Computed values

At the DFT (r2SCAN) level, tetragonal In2 Sn1 Ti5 in I4/mmm, no. 139 shows a dNN(Ti–Sn) of 2.94 Å, a distance between nearest titanium atoms of 2.94 Å and a distance between nearest indium atoms of 2.95 Å. At the DFT (r2SCAN) level, orthorhombic Al2 Ir2 Rh1 Sn1 Y3 in Amm2, no. 38 shows a dNN(Rh–Al) of 2.63 Å, a dNN(Ir–Al) of 2.70 Å, a dNN(Rh–Sn) of 2.74 Å, a dNN(Y–Rh) of 2.84 Å and a dNN(Y–Ir) of 2.89 Å. At the DFT (r2SCAN) level, orthorhombic Ag5 F2 O4 P1 in Amm2, no. 38 shows a dNN(P–O) of 1.55 Å, a dNN(Ag–O) of 2.19 Å and a dNN(Ag–F) of 2.33 Å. At the DFT (r2SCAN) level, SrMg3Rh in P21/m shows a dNN(Mg–Rh) of 2.61 Å and a dNN(Sr–Rh) of 3.08 Å. At the r2SCAN+rVV10 level, In3AsSe3 in Cm shows a dNN(In–Se) of 2.52 Å and a dNN(In–As) of 2.60 Å. According to DFT (r2SCAN), DyZn in Pm-3m has a dNN(Dy–Zn) of 3.07 Å. At the DFT (r2SCAN) level, tetragonal Cu1 Gd1 O1 Te1 in P4/nmm, no. 129 shows a dNN(Gd–O) of 2.30 Å and a dNN(Cu–Te) of 2.65 Å. According to DFT (r2SCAN), tetragonal Nb8 V1 in I4/mmm, no. 139 has a dNN(Nb–V) of 2.80 Å and a distance between nearest niobium atoms of 2.82 Å. At the DFT (r2SCAN) level, tetragonal B1 Mg1 Pt1 Rh2 in P4/mmm, no. 123 shows a dNN(Pt–B) of 2.05 Å, a dNN(Rh–B) of 2.05 Å and a dNN(Mg–Pt) of 2.89 Å. At the r2SCAN+rVV10 level, monoclinic La1 Pu2 Rb3 Te6 in C2/m, no. 12 shows a dNN(Pu–Te) of 3.17 Å, a dNN(La–Te) of 3.23 Å and a dNN(Rb–Te) of 3.61 Å. According to DFT (r2SCAN), tetragonal B2 Ir2 La1 N2 Y1 in P4mm, no. 99 has a dNN(B–N) of 1.49 Å, a dNN(Ir–B) of 2.19 Å, a dNN(Y–N) of 2.35 Å and a dNN(La–N) of 2.41 Å. At the DFT (r2SCAN) level, tetragonal Al1 Mg4 Sn1 in P4/mmm, no. 123 shows a dNN(Mg–Al) of 2.87 Å and a dNN(Mg–Sn) of 2.93 Å. According to DFT (r2SCAN), cubic Ba3 O12 Ta4 in Im-3m, no. 229 has a dNN(Ta–O) of 2.02 Å and a dNN(Ba–O) of 2.82 Å. According to DFT (r2SCAN), BaPdSn3 in I4mm has a dNN(Pd–Sn) of 2.67 Å and a dNN(Ba–Sn) of 3.63 Å. According to DFT (r2SCAN), langasite-type La3Zn3Ge2SbO14 has a dNN(Ge–O) of 1.75 Å, a dNN(Zn–O) of 1.91 Å, a dNN(Sb–O) of 1.99 Å and a dNN(La–O) of 2.38 Å. At the r2SCAN+U level, tetragonal Ca1 Mn2 O4 in I41/a, no. 88 shows a dNN(Mn–O) of 1.90 Å and a dNN(Ca–O) of 2.23 Å. At the DFT (r2SCAN) level, tetragonal Ag1 Mg5 Sn4 in P4/mmm, no. 123 shows a dNN(Mg–Ag) of 2.87 Å and a dNN(Mg–Sn) of 3.17 Å. According to r2SCAN+U, orthorhombic Ni2 O6 Te1 Zn1 in Pnnm, no. 58 has a dNN(Zn–O) of 1.80 Å, a dNN(Te–O) of 1.92 Å and a dNN(Ni–O) of 2.03 Å. At the DFT (r2SCAN) level, trigonal Ag1 Gd1 P2 Zn1 in P3m1, no. 156 shows a dNN(Ag–P) of 2.52 Å, a dNN(Zn–P) of 2.52 Å and a dNN(Gd–P) of 2.82 Å. At the r2SCAN+rVV10 level, monoclinic Br6 Sc1 Y1 in C2, no. 5 shows a dNN(Sc–Br) of 2.65 Å and a dNN(Y–Br) of 2.78 Å. At the DFT (r2SCAN) level, monoclinic Li3 Sc1 Se6 U2 in C2/m, no. 12 shows a dNN(Li–Se) of 2.75 Å, a dNN(Sc–Se) of 2.75 Å and a dNN(U–Se) of 2.92 Å. At the DFT (r2SCAN) level, triclinic F6 Ru1 Sr1 in P-1, no. 2 shows a dNN(Ru–F) of 1.88 Å and a dNN(Sr–F) of 2.66 Å. At the r2SCAN+rVV10 level, triclinic C12H14CoN4O4S2 in P-1, no. 2 shows a dNN(O–H) of 0.97 Å, a dNN(C–H) of 1.08 Å, a dNN(C–N) of 1.18 Å, a dNN(O–N) of 1.33 Å, a dNN(C–S) of 1.62 Å and a dNN(Co–N) of 2.00 Å. According to DFT (r2SCAN), monoclinic Li1 Na3 Se6 Zr2 in C2/m, no. 12 has a dNN(Zr–Se) of 2.70 Å, a dNN(Li–Se) of 2.82 Å and a dNN(Na–Se) of 2.91 Å.